{"compound": "Si3C", "space_group": "P-4m2, No. 115", "system": "carbon 1s core state", "method": "HSE06", "remark": "The crystal has few states at the Fermi level, so the lifted electron may raise that level in the supercell, and the energy with it. In r2SCAN such crystals' lines lay up to 0.8 eV above those with the electron taken out", "binding energy from the Fermi level [eV]": 283.28}
{"compound": "Cd2Mg2SSe3", "space_group": "Amm2, No. 38", "method": "r2SCAN-L", "mean electron mass [m_e]": 0.18}
{"compound": "La2Ir4PdGe3", "space_group": "P-4m2", "method": "r²SCAN", "absorption of a small sphere in water (400 to 700 nm) [μm²/μm³]": 15, "absorption of a small sphere in water (700 to 1350 nm) [μm²/μm³]": 4.4}
{"compound": "C2H3N3O4SZn", "space_group": "P-1, No. 2", "method": "r2SCAN+rVV10 shifted to the HSE06 gap", "onset of direct absorption at 1 per μm [eV]": 6.59, "calculated onset above band gap [eV]": 0.10, "onset of direct absorption at 10 per μm [eV]": 6.83, "direct absorption at 589 nm [per μm]": 0.00, "efficiency of an ideal solar cell 0.5 μm thick by direct absorption [%]": 0.0}
{"compound": "SrZn2As2(0001) [P-3m1]/BN(0001) [P6_3/mmc] heterostructure", "method": "r2SCAN+rVV10 with HSE06 band edges", "valence offset (film less substrate) [eV]": 2.42, "conduction offset (film less substrate) [eV]": -2.01}
{"compound": "Tl2U2HfSe6", "space_group": "C2/m, No. 12", "method": "r2SCAN+rVV10", "energy above hull [meV/atom]": 44, "cohesive energy [eV/atom]": 4.87, "density [g/cm³]": 7.65, "formation energy with spin-orbit coupling [eV/atom]": -1.221}
{"compound": "SrCoNiGe2", "space_group": "I-4m2", "method": "r²SCAN", "states at the Fermi level [per eV per atom]": 0.40}
{"compound": "Mo3Se4", "space_group": "R-3, No. 148", "system": "substitutional C on the Se site (3-fold site), on 1 of 16 sublattice sites", "method": "MACE-MPA-0 (machine-learned potential)", "substitution energy [eV]": 3.09}
{"compound": "Ba2Ca2BiPO", "space_group": "I4mm, No. 107", "method": "HSE06 + spin-orbit coupling", "undoped conductivity over relaxation time (300 K) [×10¹⁸ per Ω m s]": 0.00098, "undoped conductivity over relaxation time (600 K) [×10¹⁸ per Ω m s]": 0.094, "undoped conductivity over relaxation time (900 K) [×10¹⁸ per Ω m s]": 0.53}
{"compound": "BiSn5Se6", "space_group": "C2/m, No. 12", "method": "rev-vdW-DF2", "calculated band gap [eV]": 0.00}
{"compound": "K3Y2InSe6", "space_group": "C2/m, No. 12", "method": "r2SCAN+rVV10", "electrons per atom (filled shells, K 3p)": 6.0, "band centre from the valence band top (filled shells, K 3p) [eV]": -13.14, "electrons per atom (filled shells, Y 4d)": 1.7, "electrons per atom (filled shells, In 5s)": 1.0, "band centre from the valence band top (filled shells, In 5s) [eV]": -5.21, "electrons per atom (filled shells, In 5p)": 1.6}
{"compound": "amorphous Si60B40 at 2.215 g/cm³", "method": "r2SCAN+rVV10", "remark": "a learned potential made the glass", "Cahill-Pohl minimum thermal conductivity at 300 K [W/(m K)]": 1.3, "Cahill-Pohl minimum thermal conductivity at high temperature [W/(m K)]": 1.6, "longitudinal speed of sound [km/s]": 8.32, "transverse speed of sound [km/s]": 5.04}
{"compound": "Ti4ZnGeC2", "space_group": "P-6m2, No. 187", "method": "GAM", "remark": "doubtful: it includes the strain energy of another functional's geometry", "energy of formation [eV/atom]": -0.36}
{"compound": "BaNiGe", "space_group": "C2/m, No. 12", "method": "r²SCAN", "states at the Fermi level per eV per atom of its element (Ba 5d)": 0.43, "states at the Fermi level per eV per atom of its element (Ni 3d)": 0.61, "states at the Fermi level per eV per atom of its element (Ge 4s)": 0.025, "states at the Fermi level per eV per atom of its element (Ge 4p)": 0.55}
{"compound": "Ta3Cr2", "space_group": "I4/mmm, No. 139", "method": "HSE06", "remark": "doubtful: the reference from which the result counts may be unsound", "energy of formation [eV/atom]": 0.33}
{"compound": "ScRhCuAu", "space_group": "Pmmm, No. 47", "method": "r²SCAN", "absorption of a small sphere in water (400 to 700 nm) [μm²/μm³]": 9.8, "absorption of a small sphere in water (700 to 1350 nm) [μm²/μm³]": 2.2}
{"compound": "Cd3Se2Te", "space_group": "P3m1, No. 156", "system": "+1.5% biaxial strain parallel to (0001)", "method": "SevenNet-0 (machine-learned potential)", "energy relative to the unstrained cell [meV/atom]": 2.402, "mean in-plane stress, positive in tension [GPa]": 0.788}
{"compound": "AgAu7In2Bi2", "space_group": "C2/m, No. 12", "method": "r²SCAN", "states at Fermi level with spin-orbit coupling [per eV per atom]": 0.35}
{"compound": "SrPu2H8", "space_group": "C2/m, No. 12", "method": "r²SCAN", "sizes of spin moments (with spin-orbit coupling, Pu) [μB]": 4.06}
{"compound": "Na4CdTeO6", "space_group": "C2, No. 5", "method": "r²SCAN", "energy above hull [meV/atom]": 0.0, "cohesive energy [eV/atom]": 3.71, "density [g/cm³]": 4.80, "formation energy with spin-orbit coupling [eV/atom]": -1.648}
{"compound": "Cu2Al3", "space_group": "P-3m1", "method": "r²SCAN", "plasma energy [eV]": 6.2, "root mean square Fermi speed [×10⁶ m/s]": 1.06, "coupling weighted logarithmic mean phonon energy [meV]": 22, "coupling weighted root mean square phonon energy [meV]": 28, "lambda times mean square phonon energy [meV²]": 170, "phonon energy below which half of lambda lies [meV]": 23}
{"compound": "Pd3S", "space_group": "Cmcm", "system": "dilute La solute on Pd's site", "method": "r²SCAN", "heat of solution at saturation [eV]": 2.15, "change of volume [Å³ per solute atom]": 13.4}
{"compound": "BN", "space_group": "F-43m, No. 216", "system": "substitutional Si on the N site", "method": "HSE06", "transition level above valence band (0/-1) [eV]": 2.83, "transition level below conduction band (0/-1) [eV]": 2.97}
{"compound": "ScRu2Ga", "space_group": "P4/mmm, No. 123", "method": "r²SCAN", "plasma frequency [eV]": 5.66, "rms Fermi velocity [×10⁵ m/s]": 4.80, "resistivity times mean free path [×10⁻¹⁶ Ω m²]": 8.13, "lowest plasma frequency [eV]": 5.61, "highest plasma frequency [eV]": 5.75, "resistivity times mean free path along best axis [×10⁻¹⁶ Ω m²]": 8.07}